| Formula | Space group | measured | Method | Phonon entropy at 50 K [J/(mol K)] | Phonon entropy at 100 K [J/(mol K)] | Phonon entropy at 200 K [J/(mol K)] | Phonon entropy at 298 K [J/(mol K)] | Phonon entropy at 600 K [J/(mol K)] | Phonon entropy at 1000 K [J/(mol K)] |
|---|---|---|---|---|---|---|---|---|---|
| Zr4N3 | C2/m, #12 | - | DFT-r2SCAN | 5.6 | 31.5 | 91.7 | 143.5 | 252.0 | 338.1 |
| SrIrO4 | Pbcm, #57 | - | DFT-r2SCAN | 9.0 | 33.6 | 84.0 | 126.6 | 217.2 | 290.4 |
| Cs4Au2BiSb | Amm2, #38 | - | r²SCAN+rVV10 | 147.2 | 264.0 | 396.0 | 474.4 | 613.6 | 715.2 |
| Na5Co2S4Br | I4mm | - | DFT-r2SCAN | 42 | 133 | 290 | 398 | 600 | 751 |
| La2MgNiO6 | R-3 | - | r²SCAN+U | 13 | 49 | 129 | 199 | 350 | 471 |
| Zn2GeSiAs4 | I-4 | - | DFT-r2SCAN | 26.4 | 82.4 | 180.0 | 249.6 | 382.4 | 483.2 |
| AgNiIrF6 | P-31c, #163 | - | r²SCAN+U | 30.6 | 80.1 | 170.1 | 241.2 | 383.4 | 495.0 |
| κ-Ga2O3 | Pna2_1, #33 | Ga2O3 (β, monoclinic, C2/m): standard entropy 85 J/(mol K) | DFT-r2SCAN | 4.0 | 18.5 | 54.5 | 87.0 | 160.5 | 220.5 |
| MoO2 | Fm-3m, #225 | MoO2 (P21/c): standard entropy 11.1 cal/(mol K) (298 K) | r²SCAN+U | 0.9 | 6.0 | 23.4 | 41.4 | 84.3 | 120.3 |
| Zr3Ti2Ga3 | P6_3/mcm, #193 | - | DFT-r2SCAN | 18.4 | 77.6 | 183.2 | 256.0 | 391.2 | 492.0 |
| AgInGeS4 | I-4, #82 | - | r²SCAN+rVV10 | 39.2 | 91.0 | 174.3 | 234.5 | 350.0 | 437.5 |
| Ta2Ir2GaSb | I-42d, #122 | - | DFT-r2SCAN | 16.8 | 64.8 | 147.0 | 202.2 | 304.2 | 379.8 |
| Sr2FeUO6 | P2_1/c, #14 | - | r²SCAN+U | 20 | 70 | 170 | 247 | 405 | 529 |
| Ba3Si2As4 | C2/c, #15 | - | r²SCAN+rVV10 | 53.1 | 137.7 | 260.1 | 341.1 | 492.3 | 605.7 |
| Mg14ZnFeO16 | P4/mmm | - | r²SCAN+U | 6 | 54 | 256 | 467 | 941 | 1331 |
| BaSrF2 | R-3m | - | DFT-r2SCAN | 20.4 | 56.8 | 112.8 | 149.6 | 217.6 | 268.0 |
| Ti2AlN | R3m, #160 | - | DFT-r2SCAN | 1.2 | 11.2 | 42.4 | 70.8 | 132.0 | 180.8 |
| Ba3(BO3)As | P63/mmc | - | DFT-r2SCAN | 36.8 | 97.6 | 186.4 | 247.2 | 367.2 | 463.2 |
| SrAs3 | C2/m, #12 | - | r²SCAN+rVV10 | 20.0 | 57.6 | 114.0 | 151.2 | 219.2 | 269.6 |
| BaRh2Ge2 | I4/mmm, #139 | - | DFT-r2SCAN | 22.0 | 64.5 | 132.5 | 178.5 | 263.0 | 326.0 |
| SrIn2S4 | Cccm, #66 | - | r²SCAN+rVV10 | 32.2 | 86.1 | 174.3 | 235.9 | 352.8 | 441.0 |
| BiScO3 | P2_1/c, #14 | - | DFT-r2SCAN | 12.5 | 34.5 | 78.5 | 115.5 | 193.0 | 254.5 |
| monoclinic GeAs | - | - | r²SCAN+rVV10 | 8.0 | 23.0 | 48.6 | 66.4 | 100.0 | 125.2 |
| Cu2ZnSiSe3S | Cm | - | DFT-r2SCAN | 32.8 | 93.6 | 194.4 | 264.8 | 397.6 | 498.4 |
| Ca2Zn2As3 | C2/m | - | DFT-r2SCAN | 25.2 | 86.1 | 183.4 | 248.5 | 367.5 | 455.7 |
| Cu3VTeS3 | R3m, #160 | - | DFT-r2SCAN | 27.2 | 80.0 | 172.8 | 241.6 | 372.8 | 472.8 |
| Cs2S3 | Cmc2_1, #36 | - | r²SCAN+rVV10 | 48.0 | 101.5 | 171.0 | 216.5 | 300.5 | 363.5 |
| B3 MgSe | - | MgSe (phase not stated): standard entropy 62.8 J/(mol K) (298 K) | r²SCAN+rVV10 | 8.0 | 22.2 | 46.8 | 64.2 | 97.4 | 122.6 |
| Ca3As4 | Fdd2 | - | r²SCAN+rVV10 | 25.9 | 85.4 | 182.7 | 247.1 | 366.1 | 455.0 |
| La4O4Se3 | Amm2, #38 | - | DFT-r2SCAN | 37 | 114 | 244 | 338 | 518 | 656 |
| Ca(SCN)2·4H2O | P3_221, #154 | - | r²SCAN+rVV10 | 30 | 99 | 226 | 329 | 549 | 737 |
| MgGaN | P4/nmm | - | DFT-r2SCAN | 4.5 | 16.8 | 43.8 | 66.3 | 112.8 | 149.7 |